The (312) surface of MgZn4Te5 [I-4] was studied in band alignment in G0W0 (on r²SCAN's bands), where its G0W0 ionization potential of the most stable surface equals 6.38 eV and its surface electron affinity χ at the G_0W_0 level equals 3.53 eV.
The (110) surface of Al8CON6 [Pmn21] was studied in G₀W₀@r²SCAN, with the vacuum from r²SCAN, where its G0W0 ionization potential of the most stable surface equals 6.89 eV and its E_vac − E_CBM (G0W0, most stable face) equals 1.25 eV.